With r²SCAN+U, we obtain for orthorhombic TiLa2O5 a unit-cell volume (32 atoms) of 496.6 Å³.

With GGA-PBEsol, we obtain for PbSn5Se5S (Cm) a unit-cell volume (Z = 2) of 628.2 Å³.

Calculations on MoW2Ta3 (P4/mmm, #123) with rev-vdW-DF2 yield a unit-cell volume of 100.3 Å³ and a number of atoms in the cell of 6.

Calculations on A-site-ordered perovskite V4Cu3CaO12 with GGA-PBE yield a unit-cell volume (Z = 2) of 392.0 Å³.

Calculations on GdDyV2O8 (I-4m2) with SevenNet-l3i5 (machine-learned potential) yield a unit-cell volume (Z = 2) of 336.1 Å³ and a volume per atom of 14.01 Å³.

With r²SCAN+D4, we obtain for C4O2S4 (P21/c) a unit-cell volume of 354.6 Å³, a number of atoms in the cell of 20 and a volume per atom of 17.73 Å³.

With MACE-MPA-0 (machine-learned potential), we obtain for GaInS3 (R3c, #161) a unit-cell volume (hexagonal axes) of 624.5 Å³ and a number of formula units Z of 6.

Calculations on PbSi3Ge4 (R3m, #160) with BLYP yield a unit-cell volume (hexagonal axes) of 630.6 Å³, a number of atoms in the cell of 24 and a volume per atom of 26.27 Å³.

Calculations on In2As (P63/mmc, #194) with r²SCAN yield a unit-cell volume (6 atoms) of 143.1 Å³.

With SevenNet-0 (machine-learned potential), we obtain for BaSrMgWO6 (F-43m) a unit-cell volume of 538.6 Å³, a number of atoms in the cell of 40 and a volume per atom of 13.47 Å³.

Calculations on NiSe2 (C2/m, #12) with r²SCAN yield a unit-cell volume of 322.4 Å³ and a number of atoms in the cell of 18.

Calculations on HfSc3N4 (Cmmm, #65) with GGA-PBEsol yield a unit-cell volume (Z = 2) of 179.0 Å³.

Calculations on cubic NbCsO3 with GGA-PBEsol yield a unit-cell volume of 68.71 Å³, a number of atoms in the cell of 5 and a volume per atom of 13.74 Å³.

With DFT-LDA, we obtain for Sn2CdPbTe4 (P2/m, #10) a unit-cell volume (Z = 1) of 239.3 Å³.

With GGA-PBE, we obtain for Ag3TeI (Pmm2, #25) a unit-cell volume of 154.1 Å³, a number of atoms in the cell of 5 and a volume per atom of 30.83 Å³.

With r²SCAN, we obtain for Sn7Ge (Cm) a unit-cell volume (16 atoms) of 538.9 Å³.

With PET-MAD-S 1.6 (machine-learned potential), we obtain for BiZn2Ba2SbF2 (P4mm, #99) a unit-cell volume (8 atoms) of 196.8 Å³ and a volume per atom of 24.60 Å³.

Calculations on ScNbSi (Pnma) with GGA-PBEsol yield a unit-cell volume of 213.1 Å³ and a number of atoms in the cell of 12.

With PET-OMat-S (machine-learned potential), we obtain for ZnPt2Rh (Cmmm, #65) a unit-cell volume of 117.7 Å³ and a number of formula units Z of 2.

With r²SCAN, we obtain for Ni2Pd3Co4 (C2/m, #12) a unit-cell volume of 220.8 Å³ and a number of formula units Z of 2.

Calculations on Pb2TiNbO6 (P4/mmm) with SevenNet-0 (machine-learned potential) yield a unit-cell volume of 132.4 Å³, a number of formula units Z of 1 and a volume per atom of 13.24 Å³.

Calculations on Au (Im-3m, #229) with PET-OMAD-S (machine-learned potential) yield a unit-cell volume of 33.96 Å³ and a number of atoms in the cell of 2.

Calculations on GaAl3In4Se12 (R3, #146) with r²SCAN+D3(BJ) yield a unit-cell volume (hexagonal axes) of 1366 Å³, a number of atoms in the cell of 60 and a volume per atom of 22.76 Å³.

With rigid-ion Morse (force field), we obtain for Zr2SrBaO6 (Amm2, #38) (remark: doubtful) a unit-cell volume of 291.6 Å³ and a number of atoms in the cell of 20.

With vdW-DF3-opt2, we obtain for In5Zr4Zn (P4/mmm, #123) a unit-cell volume (Z = 1) of 213.0 Å³.

Calculations on PtPbSe (Pca21, #29) with r²SCAN+rVV10 yield a unit-cell volume (Z = 4) of 262.1 Å³.

Calculations on α-Sn (Fd-3m, #227) with revPBE yield a unit-cell volume of 304.8 Å³, a number of atoms in the cell of 8 and a volume per atom of 38.09 Å³.

Calculations on B2 AlPd with DFT-LDA yield a unit-cell volume of 27.58 Å³ and a number of atoms in the cell of 2.

With r²SCAN, we obtain for VFeRb2O5 (P212121, #19) a unit-cell volume (Z = 4) of 710.6 Å³.

Calculations on BiMgO3 (R3, #146) with MACE-MPA-0+D3(BJ) (machine-learned potential) yield a unit-cell volume (hexagonal axes, 30 atoms) of 382.2 Å³.

With r²SCAN, we obtain for Ru2RhP2 (P-3m1) a unit-cell volume of 69.20 Å³, a number of formula units Z of 1 and a volume per atom of 13.84 Å³.

Calculations on Ru2Ni2Sr2Si3Ge (C2, #5) with PET-OMat-S (machine-learned potential) yield a unit-cell volume (20 atoms) of 357.3 Å³.